formula  symmetry  system  method  result
PdZnLa2O6  P2_1/c  -  DFT (r2SCAN)  stiffness coefficient c44 73.3 GPa; stiffness coefficient c55 63.7 GPa; stiffness coefficient c66 63.5 GPa; stiffness coefficient c15 -6.9 GPa; stiffness coefficient c25 -3.2 GPa; stiffness coefficient c35 6.2 GPa
SnRhSbO6  P4_2nm  n-type carriers  HSE06+SOC  maximum S²σ/τ at 300 K 6.4 ×10¹⁰ W/(m K² s); maximum S²σ/τ at 600 K 20 ×10¹⁰ W/(m K² s); maximum S²σ/τ at 900 K 36 ×10¹⁰ W/(m K² s)